DFT results

Compound & Symmetry & Functional & Square of the largest thickness-shear coupling factor k [%] & Maximum e$_{31}$,f [C/m2] & Maximum thin-film energy harvesting figure of merit [GPa] \\
\hline
K2PbP4O12 & I-4 & DFT-r2SCAN & 9.2 & 0.61 & 3.8 \\
Al1 Bi1 O6 Te1 & P312, trigonal & DFT-r2SCAN & 0.0 & 0.11 & 0.07 \\
Au2 O10 Se3 & Cmc2$_{1}$, orthorhombic & r²SCAN+rVV10 and r²SCAN & 9.8 & 0.25 & 0.88 \\
Ge1 N1 O2 & Pm, monoclinic & r²SCAN+rVV10 and r²SCAN & 7.3 & 0.23 & 1.1 \\
O6 Rh1 Sr1 Te1 & P312, trigonal & r²SCAN and HSE06 & 0.7 & 0.28 & 0.78 \\
Cr2 Ge1 Mn1 Se6 & R3, rhombohedral & r²SCAN+U and HSE06 & 1.1 & 0.38 & 0.8 \\
Cs1 La1 O12 P4 & P2$_{1}$, monoclinic & DFT-r2SCAN & 0.7 & 0.16 & 0.46 \\
cadmium germanium nitride & I$\bar{4}$2d, tetragonal & DFT-r2SCAN & 3.0 & 0.59 & 3.5 \\
La5 O12 Y3 & I2$_{1}$2$_{1}$2$_{1}$, orthorhombic & DFT-r2SCAN & 0.0 & 0.06 & 0.03 \\
Ba1 Ge1 O4 Pb1 & P2$_{1}$2$_{1}$2$_{1}$, orthorhombic & DFT-r2SCAN & 0.4 & 0.17 & 0.21 \\
tetragonal TiSnO$_{3}$ & - & DFT-r2SCAN & 53.5 & 3.77 & 28.9 \\
As1 Cu1 Ga2 Se2 & Cmc2$_{1}$, orthorhombic & DFT-r2SCAN & 1.1 & 0.39 & 1.1 \\
Ca4P6N12S & I-43m & DFT-r2SCAN & 14.9 & 1.19 & 13.7 \\
Cr1 O6 Ru1 Sn1 & P4$_{2}$nm, tetragonal & PBEsol+U & 0.3 & 0.30 & 0.48 \\
MnAl2Se2S2 & C2 & r²SCAN and HSE06 & 1.1 & 0.25 & 0.95 \\
vanadium dioxide & P1, triclinic & r²SCAN+U and HSE06 & 4.5 & 1.52 & 7.4 \\
Al2 Ru1 Ti1 & F$\bar{4}$3m, cubic & DFT-r2SCAN & 0.2 & 0.33 & 0.22 \\
C4 K1 La1 N8 Si1 & P2$_{1}$2$_{1}$2, orthorhombic & DFT-r2SCAN & 0.3 & 0.13 & 0.32 \\
Cd3Te2Se & Cc & r²SCAN+rVV10 and r²SCAN & 0.9 & 0.14 & 0.2 \\
Cu3 Nb1 S3 Se1 & R3m, rhombohedral & DFT-r2SCAN & 1.1 & 0.15 & 0.39 \\
lead formate & P2$_{1}$2$_{1}$2$_{1}$, orthorhombic & r²SCAN+rVV10 and r²SCAN & 1.9 & 0.33 & 0.88 \\
SrZnO2 & Pna21 & DFT-r2SCAN & 44.7 & 1.94 & 34.7 \\
O7 Se1 Te2 & Pmn2$_{1}$, orthorhombic & r²SCAN+rVV10 and r²SCAN & 2.8 & 0.41 & 1.3 \\
RbBe2(BO3)F2 & R32 & DFT-r2SCAN & 0.0 & 0.04 & 0.03 \\
ordered CuGa$_{0.75}$Al$_{0.25}$Se$_{2}$ & P1, triclinic & DFT-r2SCAN & 0.0 & 0.02 & 0.01 \\